Computed values

Task: estimate the DFT-r2SCAN result for SrZn(CN2)2 [Cmcm].
Answer: hole effective mass along the c axis 0.93 m_e, m*h,b 1.9 m_e and effective mass of holes in the a direction 8.0 m_e

Q: What does DFT-PBEsol give for tetragonal Fe15GaAl4 [P4/mmm]?
A: The DOS near EF (about ±0.4 eV) is 0.724 states/eV per atom, the spin polarization P close to the Fermi level is -18.80 %, the Hill-averaged shear modulus GH is 59.84 GPa, the VRH Young's modulus is 161.7 GPa, the elastic constant C11 is 198.5 GPa and the elastic constant C12 is 171.4 GPa.